DFT results

* K2Te3 (space group Cmc2_1): r2SCAN+rVV10 formation energy -0.85 eV per atom
* HgZn3S2Se2 (space group Pmm2): PBEsol+D3 theoretical widest gap near the Fermi level 0.624 eV, theoretical gap between filled and empty levels 0.624 eV